schreibersite (Fe3P) by LAK => conventional cell volume 404.2 Å³, number of atoms in the cell 32
Rh2CaO4 (#62) by PBE0 => volume of the unit cell (28 atoms) 299.9 Å³